Simulation summary

Task: estimate the r2SCAN result for Sc₂MnNi₃ (space group P6₃/mmc).
Answer: bulk modulus 129 GPa